DFT results

HSE03 gives substitutional Hg on the In site in Ca2Au3InAl4 (P-4m2) (1-in-4 replacement) a DOS within ~0.4 eV of EF of 0.365 states/eV per atom.
DFT-PBEsol gives ordered Ag2ZnIn0.5Ga0.5 (Cmmm) (under uniaxial strain of +0.75% in the [001] direction) (remark: without LO-TO splitting) a highest phonon wavenumber at q = 0 (without LO–TO splitting) of 177 1/cm.
r2SCAN+U shifted to the HSE06 gap predicts that MgMnF4 (P21/c) has a direct absorption onset at α = 1 μm⁻¹ of 6.74 eV, a theoretical absorption onset energy minus bandgap of 1.18 eV, a direct absorption onset at α = 10 μm⁻¹ of 7.29 eV, a direct contribution to the absorption coefficient at 589 nm of 0.00 per μm and an ideal solar cell efficiency for a 0.5 μm thick absorber with direct absorption only of 0.0 %.
r2SCAN+rVV10 predicts that the (110) surface of rock-salt BaTe (Fm-3m) (ending in BaTe over BaTe) has a surface energy γ of 0.67 J/m2.
DFT-PBEsol gives Li2InYSe4 (P2/m) a hole conductivity effective mass (directional harmonic mean) of 0.486 m0, a G_VRH of 28.02 GPa, a Young's modulus (Voigt–Reuss–Hill average) of 69.50 GPa, a Voigt-Reuss-Hill Poisson ratio ν_VRH of 0.240 and an isotropic aggregate VP of 4.005 km s⁻¹.
optPBE-vdW predicts that TiTa2Nb3N6 (P3m1) has a DOS within ~0.4 eV of EF of 0.318 states/eV per atom.
DD-PBE0 predicts that Sr2GeS4 (P21/m) has a theoretical lowest direct band-gap energy E_dir of 4.031 eV.
hybrid DFT (HSE06) predicts that GdMo2SbO9 (C2/c) has a theoretical smallest direct gap of 4.26 eV and a theoretical Eg^SOC of 4.22 eV.
DFT (r2SCAN) gives Zr6RuTe2 (P-62m) an avg. Bader charge (Zr) of 0.97 e, an avg. Bader charge (Ru) of -2.45 e and an avg. Bader charge (Te) of -1.69 e.
DFT (r2SCAN) gives a Sc3Si(100) slab (P42/n) a surface energy γ of 1.36 J/m2.
DFT (r2SCAN) gives double half-Heusler Ti2FeNiSb2 (I-42d) an electric field gradient Vzz at Ti of -1.98 ×10²¹ V/m², a ηQ(Ti) of 0.87, an absolute value of the nuclear quadrupole coupling constant of titanium of 11.8 MHz, a highest NQR transition frequency for Ti of 2.33 MHz, an electric field gradient Vzz at Fe of 0.52 ×10²¹ V/m² and a ηQ(Fe) of 0.00.
DFT (r2SCAN) predicts that FeNi5Cu2 (I4/mmm) has an average Bader volume per Fe atom of 10.0 Å^3, an average Bader volume per Ni atom of 11.0 Å^3 and an average Bader volume per Cu atom of 11.0 Å^3.